formula & space group & method & DOS(EF) [per eV per atom] \\
\hline
Ni5ZnS & P4/mmm & r²SCAN & 0.26 \\
VMoRh6 & P-6m2 & r²SCAN & 0.62 \\
Zr4RuCu3 & P4/mmm & r²SCAN & 0.94 \\
La6CoIrPt2 & R3 & r²SCAN & 0.69 \\
Pd4Au3In4 & Immm & r²SCAN & 0.28 \\
TiTaCrIr & F-43m & r²SCAN & 0.22 \\
CaSc2Ag3 & P4/mmm & r²SCAN & 0.71 \\
CaIrGa4 & Pmma & r²SCAN & 0.21 \\
Rh5Ir2Pt5 & C2/m & r²SCAN & 1.46 \\
SrIrBN & P4/nmm & r²SCAN & 0.38 \\
Pd4Pt4Bi & I4/mmm & r²SCAN & 0.95 \\
Y2Ir2Al3 & C2/m & r²SCAN & 0.46 \\
Nb12RhAu3 & Pmmm & r²SCAN & 1.32 \\
Ca3Ni2PdPt6 & R-3m & r²SCAN & 0.45 \\
HfZr2Ni3PdAs4 & Pm & r²SCAN & 0.12 \\
ScZrCu2Sn2 & P3m1 & r²SCAN & 0.43 \\